Simulation summary

AlAs2In2N [#156], in the unit cell of In2AlNSb2 by PET-MAD-S 1.6 (machine-learned potential) -> lowest ω_opt(Γ) (< 0 if imaginary) 45.50 1/cm